First-principles data

crystal; symmetry; case; functional; remark; result
tetragonal CdCu2Zn4; I4/mmm, tetragonal; -; vdW-DF2; -; density of states within about 0.2 eV of the Fermi level 0.355 states/eV per atom
monoclinic C14H10Br2CoN2S2; P2/c, monoclinic; -; r2SCAN+rVV10; -; "electrons per atom (filled shells, C 2p) 2.8; band centre from the valence band top (filled shells, C 2p) -5.33 eV; electrons per atom (filled shells, S 3p) 3.7; band centre from the valence band top (filled shells, S 3p) -4.21 eV; electrons per atom (filled shells, Br 4p) 5.6; band centre from the valence band top (filled shells, Br 4p) -1.73 eV"
cubic boron nitride; F-43m, cubic; electron trapped by its own lattice distortion; DFT-r2SCAN; no self-trapped carrier was found; trapping energy 0.00 eV
orthorhombic Y2HfO5; Pnma, orthorhombic; -; r2SCAN shifted to the HSE06 gap; -; "onset of direct absorption at 1 per μm 5.78 eV; computed onset above band gap 0.25 eV; onset of direct absorption at 10 per μm 6.53 eV; direct absorption at 589 nm 0.00 per μm; efficiency of an ideal solar cell 0.5 μm thick by direct absorption 0.0 %"